Calculated properties

ordered Hg0.25Cd0.75S (P-43m), conduction electrons; HSE06 + spin-orbit coupling; S (600 K, doping 1e+18 cm⁻³): -341 uV/K; S (600 K, doping 1e+19 cm⁻³): -160 uV/K; S (600 K, doping 1e+20 cm⁻³): -50 uV/K
In3AsTeSe2 (Cm), hole carriers; r²SCAN + spin-orbit coupling (remark: The undoped crystal's own electrons and holes change the coefficient by 10 μV/K or more up to 10¹⁹ per cm³ at 900 K, and the second set's often at heavier doping and lower temperature too. Those values hang on the gap, and on giving electrons and holes the same relaxation time. r2SCAN usually makes a gap too narrow. HSE06 gives these bands a gap of 1.10 eV); S (600 K, doping 1e+18 cm⁻³): 631 uV/K; S (600 K, doping 1e+19 cm⁻³): 438 uV/K; S (600 K, doping 1e+20 cm⁻³): 242 uV/K; S (600 K, doping 1e+21 cm⁻³): 60 uV/K